compound & symmetry & functional & unit-cell volume (Z = 8) [Å³] \\
\hline
alpha-Na2PtO3 & C2/c & DFT (r2SCAN) & 536.6 \\